hybrid DFT (HSE06) gives rhombohedral Sb<sub>4</sub>Se<sub>3</sub> (space group R-3m, #166) a bandgap calculated with spin–orbit coupling (SOC) of 0.10 eV. DFT (r2SCAN) gives CaIr5P2 (space group Immm) a bandgap calculated with spin–orbit coupling (SOC) of 0.00 eV. DFT (r2SCAN) predicts that orthorhombic Ag<sub>9</sub>Au<sub>4</sub>Zn<sub>11</sub> (space group Cmmm, #65) has a bandgap calculated with spin–orbit coupling (SOC) of 0.00 eV. DFT (r2SCAN) predicts that Zr4AuC2Bi (space group P-6m2) has a bandgap calculated with spin–orbit coupling (SOC) of 0.00 eV. DFT (r2SCAN) predicts that orthorhombic Ti<sub>8</sub>IrSn<sub>2</sub> (space group Immm, #71) has a bandgap calculated with spin–orbit coupling (SOC) of 0.00 eV. hybrid DFT (HSE06) predicts that monoclinic InSb<sub>2</sub>Se (space group P2<sub>1</sub>/m, #11) has a bandgap calculated with spin–orbit coupling (SOC) of 0.00 eV.